DFT results

Within r²SCAN+rVV10, AgSb2TeSe3 (R-3m) is found to have an intensity reflection coefficient at 450 nm of 50 %, an intensity reflection coefficient at 550 nm of 46 %, an intensity reflection coefficient at 633 nm of 45 % and an intensity reflection coefficient at 650 nm of 44 %.

Sr3InAlSn2 (Imm2) was studied in r2SCAN, where its intensity reflection coefficient at 450 nm equals 49 %, its intensity reflection coefficient at 550 nm equals 47 %, its intensity reflection coefficient at 633 nm equals 43 % and its intensity reflection coefficient at 650 nm equals 43 %.

BaHf2N3 (Immm, #71) was studied in r2SCAN, where its intensity reflection coefficient at 450 nm equals 20 %, its intensity reflection coefficient at 550 nm equals 19 %, its intensity reflection coefficient at 633 nm equals 20 % and its intensity reflection coefficient at 650 nm equals 22 %.

MgNi2Al2 (P4/mbm, #127) was studied in r2SCAN, where its intensity reflection coefficient at 450 nm equals 53 %, its intensity reflection coefficient at 550 nm equals 57 %, its intensity reflection coefficient at 633 nm equals 60 % and its intensity reflection coefficient at 650 nm equals 59 %.

Mg4Ga15Al (P4/mmm) was studied in r2SCAN, where its intensity reflection coefficient at 450 nm equals 89 %, its intensity reflection coefficient at 550 nm equals 89 %, its intensity reflection coefficient at 633 nm equals 90 % and its intensity reflection coefficient at 650 nm equals 90 %.

Within r²SCAN+rVV10, CaIn2Sb2 (P63/mmc, #194) is found to have an intensity reflection coefficient at 450 nm of 52 %, an intensity reflection coefficient at 550 nm of 48 %, an intensity reflection coefficient at 633 nm of 45 % and an intensity reflection coefficient at 650 nm of 44 %.

Within r2SCAN, FeNi2 (Immm, #71) is found to have an intensity reflection coefficient at 450 nm of 63 %, an intensity reflection coefficient at 550 nm of 65 %, an intensity reflection coefficient at 633 nm of 66 % and an intensity reflection coefficient at 650 nm of 66 %.

Within r2SCAN, MgFeCoP2 (I-4m2, #119) is found to have an intensity reflection coefficient at 450 nm of 34 %, an intensity reflection coefficient at 550 nm of 44 %, an intensity reflection coefficient at 633 nm of 58 % and an intensity reflection coefficient at 650 nm of 59 %.

CaSc2Pd9 (P4/mmm, #123) was studied in r2SCAN, where its intensity reflection coefficient at 450 nm equals 62 %, its intensity reflection coefficient at 550 nm equals 58 %, its intensity reflection coefficient at 633 nm equals 47 % and its intensity reflection coefficient at 650 nm equals 47 %.

Ag6GaSn (P4/mmm, #123) was studied in r2SCAN, where its intensity reflection coefficient at 450 nm equals 56 %, its intensity reflection coefficient at 550 nm equals 81 %, its intensity reflection coefficient at 633 nm equals 89 % and its intensity reflection coefficient at 650 nm equals 89 %.

Within r2SCAN, La4Ni2C5 (Pmm2, #25) is found to have an intensity reflection coefficient at 450 nm of 40 %, an intensity reflection coefficient at 550 nm of 41 %, an intensity reflection coefficient at 633 nm of 41 % and an intensity reflection coefficient at 650 nm of 42 %.

Y2MgGe2 (P4/mbm, #127) was studied in r2SCAN, where its intensity reflection coefficient at 450 nm equals 47 %, its intensity reflection coefficient at 550 nm equals 49 %, its intensity reflection coefficient at 633 nm equals 47 % and its intensity reflection coefficient at 650 nm equals 46 %.

Ba2Pt3AuSn4 (P-4m2, #115) was studied in r2SCAN, where its intensity reflection coefficient at 450 nm equals 46 %, its intensity reflection coefficient at 550 nm equals 62 %, its intensity reflection coefficient at 633 nm equals 67 % and its intensity reflection coefficient at 650 nm equals 67 %.

Within r2SCAN, YCuAuGa2 (P4/nmm, #129) is found to have an intensity reflection coefficient at 450 nm of 49 %, an intensity reflection coefficient at 550 nm of 54 %, an intensity reflection coefficient at 633 nm of 66 % and an intensity reflection coefficient at 650 nm of 67 %.

PdIn (P213, #198) was studied in r2SCAN, where its intensity reflection coefficient at 450 nm equals 51 %, its intensity reflection coefficient at 550 nm equals 61 %, its intensity reflection coefficient at 633 nm equals 64 % and its intensity reflection coefficient at 650 nm equals 64 %.

Y8As3PTe3 (R-3m, #166) was studied in r²SCAN+rVV10, where its intensity reflection coefficient at 450 nm equals 31 %, its intensity reflection coefficient at 550 nm equals 22 %, its intensity reflection coefficient at 633 nm equals 26 % and its intensity reflection coefficient at 650 nm equals 26 %.

VRu3Si (Cmcm) was studied in r2SCAN, where its intensity reflection coefficient at 450 nm equals 61 %, its intensity reflection coefficient at 550 nm equals 60 %, its intensity reflection coefficient at 633 nm equals 60 % and its intensity reflection coefficient at 650 nm equals 60 %.

MnAgAu2 (Fm-3m, #225) was studied in r2SCAN, where its intensity reflection coefficient at 450 nm equals 55 %, its intensity reflection coefficient at 550 nm equals 65 %, its intensity reflection coefficient at 633 nm equals 72 % and its intensity reflection coefficient at 650 nm equals 73 %.

Zr2Ni3 (Cmce, #64) was studied in r2SCAN, where its intensity reflection coefficient at 450 nm equals 58 %, its intensity reflection coefficient at 550 nm equals 63 %, its intensity reflection coefficient at 633 nm equals 65 % and its intensity reflection coefficient at 650 nm equals 65 %.

Y2RhGeSi (C2/m, #12) was studied in r2SCAN, where its intensity reflection coefficient at 450 nm equals 44 %, its intensity reflection coefficient at 550 nm equals 42 %, its intensity reflection coefficient at 633 nm equals 48 % and its intensity reflection coefficient at 650 nm equals 48 %.

Within r2SCAN, PtZn6Ga12 (R-3, #148) is found to have an intensity reflection coefficient at 450 nm of 77 %, an intensity reflection coefficient at 550 nm of 77 %, an intensity reflection coefficient at 633 nm of 77 % and an intensity reflection coefficient at 650 nm of 77 %.

YScSb2 (P4/mmm, #123) was studied in r²SCAN+rVV10, where its intensity reflection coefficient at 450 nm equals 42 %, its intensity reflection coefficient at 550 nm equals 42 %, its intensity reflection coefficient at 633 nm equals 42 % and its intensity reflection coefficient at 650 nm equals 43 %.

Ti3CrCo2 (P4/mmm, #123) was studied in r2SCAN, where its intensity reflection coefficient at 450 nm equals 56 %, its intensity reflection coefficient at 550 nm equals 53 %, its intensity reflection coefficient at 633 nm equals 49 % and its intensity reflection coefficient at 650 nm equals 48 %.

Within r2SCAN, Co2ZnGa (I4/mmm, #139) is found to have an intensity reflection coefficient at 450 nm of 47 %, an intensity reflection coefficient at 550 nm of 53 %, an intensity reflection coefficient at 633 nm of 54 % and an intensity reflection coefficient at 650 nm of 54 %.

Within r²SCAN+rVV10, Y4GeTe2Se (P2/m) is found to have an intensity reflection coefficient at 450 nm of 28 %, an intensity reflection coefficient at 550 nm of 30 %, an intensity reflection coefficient at 633 nm of 30 % and an intensity reflection coefficient at 650 nm of 30 %.

Within r2SCAN, La5Si3P (P63/mcm) is found to have an intensity reflection coefficient at 450 nm of 44 %, an intensity reflection coefficient at 550 nm of 46 %, an intensity reflection coefficient at 633 nm of 43 % and an intensity reflection coefficient at 650 nm of 43 %.

Y2AgGa3 (Fmmm) was studied in r2SCAN, where its intensity reflection coefficient at 450 nm equals 46 %, its intensity reflection coefficient at 550 nm equals 43 %, its intensity reflection coefficient at 633 nm equals 52 % and its intensity reflection coefficient at 650 nm equals 54 %.

Within r2SCAN, LaRh3In2 (P6/mmm, #191) is found to have an intensity reflection coefficient at 450 nm of 49 %, an intensity reflection coefficient at 550 nm of 57 %, an intensity reflection coefficient at 633 nm of 54 % and an intensity reflection coefficient at 650 nm of 55 %.

Within r2SCAN, La3Mg2Co (Cmmm, #65) is found to have an intensity reflection coefficient at 450 nm of 60 %, an intensity reflection coefficient at 550 nm of 60 %, an intensity reflection coefficient at 633 nm of 64 % and an intensity reflection coefficient at 650 nm of 64 %.

BaLaPd2Zn2 (P-3m1, #164) was studied in r2SCAN, where its intensity reflection coefficient at 450 nm equals 41 %, its intensity reflection coefficient at 550 nm equals 56 %, its intensity reflection coefficient at 633 nm equals 63 % and its intensity reflection coefficient at 650 nm equals 64 %.

Ca3ZnAl3 (C2/m, #12) was studied in r2SCAN, where its intensity reflection coefficient at 450 nm equals 53 %, its intensity reflection coefficient at 550 nm equals 57 %, its intensity reflection coefficient at 633 nm equals 62 % and its intensity reflection coefficient at 650 nm equals 62 %.

Within r2SCAN, Mg4HfZn5 (P4/mmm, #123) is found to have an intensity reflection coefficient at 450 nm of 70 %, an intensity reflection coefficient at 550 nm of 73 %, an intensity reflection coefficient at 633 nm of 74 % and an intensity reflection coefficient at 650 nm of 75 %.